{"formula": "Au₆Ca₂Cu", "sg": "No. 164", "xc": "r²SCAN", "formation energy relative to the convex hull [meV per atom]": 30, "E_coh [eV/atom]": 3.70, "electronic density of states at the Fermi level N(EF) [per eV per atom]": 0.42, "Sommerfeld parameter γ from the bare DOS at EF [mJ/(mol K²)]": 9.00, "density [g/cm^3]": 12.34, "formation energy with SOC [eV/atom]": -0.527}
{"formula": "Se₄V₂Zn", "sg": "No. 12", "case": "(001)-plane biaxial strain: +1.5%, cell clamped out of plane", "xc": "PBEsol+DMFT", "electronic heat capacity coefficient [mJ/(mol K²)]": 29.582}
{"formula": "PtAuZn2", "sg": "I4/mmm", "xc": "r²SCAN", "formation energy relative to the convex hull [meV per atom]": 35, "E_coh [eV/atom]": 3.41, "electronic density of states at the Fermi level N(EF) [per eV per atom]": 0.33, "Sommerfeld parameter γ from the bare DOS at EF [mJ/(mol K²)]": 3.12, "density [g/cm^3]": 14.65, "formation energy with SOC [eV/atom]": -0.389}
{"formula": "Ag₄Ba₃Ca₄", "sg": "No. 71", "xc": "r²SCAN", "formation energy relative to the convex hull [meV per atom]": 45, "E_coh [eV/atom]": 2.54, "electronic density of states at the Fermi level N(EF) [per eV per atom]": 0.82, "Sommerfeld parameter γ from the bare DOS at EF [mJ/(mol K²)]": 21.3, "density [g/cm^3]": 4.25}